{"compound": "monoclinic Mn2SrF6", "space_group": "C2/m", "method": "CHGNet 0.3.0 (machine-learned potential)", "remark": "not the ground state", "unit cell volume (Z = 2) [Å³]": 297.5}
{"compound": "orthorhombic InLaO3", "method": "DFT-PBE", "unit cell volume [Å³]": 289.4, "number of atoms in the cell": 20}
{"compound": "hexagonal GeC", "space_group": "P63/mmc", "method": "r2SCAN+rVV10", "unit cell volume (4 atoms) [Å³]": 64.52, "volume per atom [Å³]": 16.13}
{"compound": "cubic AgSrBaSb", "space_group": "F-43m", "method": "PET-OMat-S+D3(BJ) (machine-learned potential)", "unit cell volume [Å³]": 523.6, "number of atoms in the cell": 16}
{"compound": "monoclinic W2O13P3", "space_group": "P21/c", "method": "r2SCAN+U", "unit cell volume (72 atoms) [Å³]": 1123, "volume per atom [Å³]": 15.60}
{"compound": "La2CaSnO6", "space_group": "R-3", "method": "DFT-PBEsol", "unit cell volume (hexagonal axes, 30 atoms) [Å³]": 431.8}
{"compound": "orthorhombic TaSi2", "space_group": "Cmcm", "method": "SG4", "unit cell volume [Å³]": 176.4, "number of formula units Z": 4}
{"compound": "monoclinic SnMg3Ge5P6", "space_group": "Cm", "method": "DFT-r2SCAN", "unit cell volume [Å³]": 579.8, "number of formula units Z": 2}
{"compound": "orthorhombic Ce2Sr5O8", "space_group": "Cmcm", "method": "DFT-r2SCAN", "unit cell volume [Å³]": 1022, "number of atoms in the cell": 60, "volume per atom [Å³]": 17.03}
{"compound": "CuPt-ordered Ga0.5Al0.5As", "space_group": "R3m", "method": "DFT-HSE06", "unit cell volume (hexagonal axes, 12 atoms) [Å³]": 275.2}
{"compound": "triclinic BiBaLiICl5", "space_group": "P1", "method": "SevenNet-l3i5 (machine-learned potential)", "unit cell volume [Å³]": 294.6, "number of atoms in the cell": 9}
{"compound": "monoclinic Ti2BiNaO6", "space_group": "C2/m", "method": "DFT-PBE", "unit cell volume [Å³]": 314.6, "number of formula units Z": 2, "volume per atom [Å³]": 15.73}
{"compound": "hexagonal PtLi2", "space_group": "P6/mmm", "method": "DFT-r2SCAN", "unit cell volume (Z = 1) [Å³]": 39.96}
{"compound": "orthorhombic Mo2TaZrS8", "space_group": "Pmm2", "method": "rev-vdW-DF2", "unit cell volume (12 atoms) [Å³]": 230.0}
{"compound": "monoclinic ThNa3I7", "space_group": "Cm", "method": "r2SCAN+rVV10", "unit cell volume (22 atoms) [Å³]": 931.7}
{"compound": "orthorhombic CuRu3Ti4", "space_group": "Pmmm", "method": "r2SCAN+D3(BJ)-ATM+SOC", "unit cell volume (8 atoms) [Å³]": 114.1}
{"compound": "monoclinic HfAu3Te4", "space_group": "C2/m", "method": "DFT-r2SCAN", "unit cell volume [Å³]": 482.7, "number of atoms in the cell": 16}
{"compound": "NiMnFeNbO6", "space_group": "R3", "method": "r2SCAN+rVV10", "unit cell volume (hexagonal axes, 30 atoms) [Å³]": 317.7}
{"compound": "HgWO4", "space_group": "P-421m", "method": "r2SCANh", "unit cell volume [Å³]": 159.8, "number of atoms in the cell": 12}
{"compound": "tetragonal LaSr5", "space_group": "P4/mmm", "method": "PBEsol+D3(BJ)", "unit cell volume [Å³]": 271.8, "number of formula units Z": 1}
{"compound": "rhombohedral MgBa2B2O6", "space_group": "R-3m", "method": "DFT-PBEsol", "unit cell volume (hexagonal axes, Z = 3) [Å³]": 402.2, "volume per atom [Å³]": 12.19}
{"compound": "trigonal ZrAu2P2", "space_group": "P-3m1", "method": "HSE12s+SOC", "unit cell volume (Z = 1) [Å³]": 90.59}
{"compound": "orthorhombic TlCs2Cl3", "space_group": "Immm", "method": "DFT-r2SCAN", "unit cell volume (Z = 2) [Å³]": 473.7}
{"compound": "hexagonal SnCdS2", "space_group": "P63mc", "method": "DFT-HSE06", "unit cell volume (8 atoms) [Å³]": 213.7}